Simulation summary

According to r2SCAN+rVV10 with HSE06 band edges, Cs2TeCl6(100) on a WO3(001) substrate has a band offset VBM(Cs2TeCl6) − VBM(WO3) of 1.54 eV and a band offset CBM(Cs2TeCl6) − CBM(WO3) of 3.07 eV.
At the r2SCAN+rVV10 level, I-4 Cu2ZnSnSe4(100) on C2/m Al2O3(100) shows a W_sep of 0.20 J/m^2, a shortest distance across the interface of 3.00 Å and an interface dipole potential step ΔV of -0.19 eV.
At the DFT-PBEsol level, silica (space group Cc) ((010) in-plane biaxial strain of -0.8%) shows a strain energy Es of 0.430 meV/atom and an average in-plane stress (σxx + σyy)/2 (tensile > 0) of -0.556 GPa.
At the DFT (r2SCAN) level, LiBe2BO4 (space group Pc) shows a V/N of 7.0 Å^3/atom.
According to HISS+SOC, BaAgZn2Ga (space group Imm2) (at a pressure of 2 GPa) has a theoretical band gap Eg of 0.00 eV.
At the DFT (r2SCAN) level, Mn4SiSb2 (space group I4/mcm) shows a main component Vzz of the EFG tensor at Sb of 10.5 ×10²¹ V/m², a Sb quadrupolar asymmetry parameter ηQ of 0.92, an abs(CQ) for Sb of 138 MHz and a highest Sb NQR frequency of 36.9 MHz.
According to DFT (r2SCAN), HfZn4 (space group Imma) has a theoretical band-gap energy (incl. SOC) of 0.00 eV.
At the r2SCAN+U level, NaMoF6 (space group C2/m) shows a Mo 4d electron count per atom (filled states) of 3.1, an occupied Mo 4d band center relative to the valence band maximum of -5.46 eV, a F 2p electron count per atom (filled states) of 5.5 and an occupied F 2p band center relative to the valence band maximum of -4.28 eV.
At the DFT (r2SCAN) level, La3CuAg2 (space group P4/mmm) shows a L* of 76, a colour parameter a* of -3, a b* value of 1 and a CIELAB chroma of 3.
At the hybrid DFT (HSE06) level, LaAuGa2 (space group R-3m) (+3% biaxial strain in the (0001) plane, other dimensions held) shows a theoretical band gap Eg of 0.00 eV.
According to DFT (r2SCAN), MnSc2ZrS6 (space group R3) has a pressure derivative of the band gap of -39.1 meV/GPa, a theoretical slope of Eg versus the natural logarithm of volume of 3.24 eV, a theoretical slope of the minimum direct gap vs. ln(V/V0) of 3.34 eV, a relative change in magnetic moment per unit volumetric strain, (dM/M)/(dV/V) of 0.11 and a bulk modulus (K) of 82.9 GPa.
According to r2SCAN+rVV10, the Ti_Sc defect in SrScSb (space group I4/mmm) (substitution level 1/10) (remark: doubtful: it includes the strain energy of another functional's geometry) has a substitution energy E_sub of -0.48 eV.